Formula & Symmetry & System & Functional & Remark & Result \\
\hline
ScAgSe₂ & C2/m, monoclinic & - & HSE06 & - & calculated energy gap 2.04 eV \\
Na₃Sc₂PuTe₆ & C2/m, monoclinic & - & r2SCAN+rVV10 shifted to the HSE06 gap & - & calculated absorption onset energy minus bandgap 0.25 eV; photon energy at which the direct absorption coefficient reaches 10 μm⁻¹ 2.37 eV; absorption coefficient at 589 nm from direct transitions 2.3 per μm; ideal PCE at 0.5 μm absorber thickness (direct transitions only) 23.5 % \\
CaFeO₃ & R3̄c, rhombohedral & - & r2SCAN+U & - & magnetic moment per atom 0.80 μB per atom \\
Ca₃AgSn₃Bi₂ & P6̄2m, hexagonal & - & r2SCAN+rVV10 & - & Im ε_inter at ħω = 0.5 eV 45; Im ε_inter at ħω = 0.75 eV 28; Im ε_inter at ħω = 1 eV 27; Im ε_inter at ħω = 1.25 eV 22; Im ε_inter at ħω = 1.5 eV 16; Im ε_inter at ħω = 2 eV 14 \\
amorphous Ge32Se63S5 & - & - & r2SCAN+rVV10 & a learned potential made the glass; its conductivities tend to be high & Cahill-Pohl minimum thermal conductivity at 300 K 0.26 W m⁻¹ K⁻¹; high-temperature k_min from the Cahill model 0.26 W m⁻¹ K⁻¹; P-wave velocity VP 2.19 km s⁻¹; S-wave velocity 1.21 km s⁻¹ \\
double perovskite Ba₂InTaO₆ & - & electron carriers & r2SCAN with spin–orbit coupling & - & Seebeck coefficient at 300 K and a carrier concentration of 1e+18 cm⁻³ -781 μV/K; Seebeck coefficient at 300 K and a carrier concentration of 1e+19 cm⁻³ -582 μV/K; Seebeck coefficient at 300 K and a carrier concentration of 1e+20 cm⁻³ -385 μV/K; Seebeck coefficient at 300 K and a carrier concentration of 1e+21 cm⁻³ -192 μV/K \\
Ga₄NbO₈ & C2/m, monoclinic & - & HSE06 & - & calculated energy gap 1.47 eV \\
CaHfF₆ & Cmme, orthorhombic & - & r2SCAN & - & E_hull 13 meV/atom; E_coh 5.87 eV atom⁻¹; theoretical density 5.45 g/cc; formation energy E_f calculated with spin–orbit coupling (SOC) -4.148 eV atom⁻¹ \\
Ca₂Hf₇O₁₆ & R3̄, rhombohedral & Ca-on-Hf antisite, site 18f at 0.0 0.37 0.89 & r2SCAN with HSE06 band edges & further charges may be stable & (1-/2-) thermodynamic transition level above the valence band edge 1.39 eV; (1-/2-) thermodynamic transition level below the conduction band edge 4.58 eV \\
SmSI(0001)/AlP(110) & - & - & r2SCAN+rVV10 & - & interfacial work of separation 0.21 J m⁻²; shortest interatomic distance across the interface 3.77 Å; interface dipole (ID) -0.30 eV \\
Ba₃NpHf₂O₉ & P3̄m1, trigonal & - & r2SCAN & - & E_hull 19 meV/atom; E_coh 6.81 eV atom⁻¹; theoretical density 8.22 g/cc; formation energy E_f calculated with spin–orbit coupling (SOC) -3.552 eV atom⁻¹ \\
MgPt4Zn3 & I4/mmm & +2.4% biaxial strain in the (100) plane & PBEsol & - & electronic DOS in a window of about ±0.2 eV centered on the Fermi energy 0.238 states/eV per atom; elastic strain energy 10.45 meV/atom; mean in-plane stress σ∥ (positive = tensile) 4.548 GPa \\
Ta2Co & I4/mcm & - & r2SCAN & - & superconducting pairing gap 0.24 meV; spread in the pairing gap Δ 43 %; London penetration length 67 nm; coherence length 190 nm; electronic specific heat coefficient γ including electron-phonon enhancement 8.1 mJ/(K² mol of formula units); density of states at the Fermi level for both spins 0.74 per eV per atom \\
Sr4Bi4Mn2Nb4O23 & C2/m & - & r2SCAN+U & - & Nb 4d electron count per atom (filled states) 2.5; mean energy of the filled niobium 4d states measured from the valence band edge -4.76 eV; O 2p electron count per atom (filled states) 5.0; mean energy of the filled oxygen 2p states measured from the valence band edge -3.18 eV \\
Ca₅Si₂N₆ & C2/c, monoclinic & - & r2SCAN & - & E_hull 0.0 meV/atom; E_coh 5.08 eV atom⁻¹; theoretical density 3.07 g/cc \\
CoPt₇ & Fm3̄m, cubic & +1% biaxial strain in the (001) plane & LDA & doubtful & magnetic moment per atom 0.45 μB per atom \\
TiCo2B4 & Immm & - & MS-PBEl & doubtful: it includes the strain energy of another functional's geometry & enthalpy of formation -0.59 eV atom⁻¹ \\
Pd5Sn & C2/m & +3% biaxial strain in the (010) plane, other dimensions held & AM05 & - & electronic DOS in a window of about ±0.2 eV centered on the Fermi energy 0.805 states/eV per atom \\
P4/nmm LaOCl(001) on Immm Sr2PdO3(001) & - & - & r2SCAN+rVV10 & - & interfacial work of separation 0.45 J m⁻²; shortest interatomic distance across the interface 2.96 Å; interface dipole (ID) 0.50 eV \\
Cd₃Hg₂SeTe₄ & R3m, rhombohedral & -2.4% biaxial strain in the (10-10) plane & SevenNet-0 (machine-learned potential) & - & lowest optical phonon frequency at Γ (imaginary shown as negative) 15.10 cm-1 \\
La2CoPtC & P4/mmm & - & PBEsol & - & enthalpy of formation -0.50 eV atom⁻¹ \\
Ni₃Pt₄In & Pmma, orthorhombic & - & r2SCAN & - & nearest-neighbour Ni–Pt distance 2.64 Å; nearest-neighbour Pt–In distance 2.72 Å \\
α-NiMoO₄ & - & at 300 K & r2SCAN+U & - & size of cubic forces relative to harmonic forces in per cent for classical thermal motion 14; four-phonon percentage of the total scattering rate of heat-carrying phonons 8; tunnelling contribution as a percentage of thermal conductivity 9 \\
Ba₈Ru₃N₈ & C2/m, monoclinic & Ru-99 Moessbauer spectrometry & r2SCAN & - & average Mössbauer isomer shift (IS) referenced to ruthenium metal 0.36 mm/s \\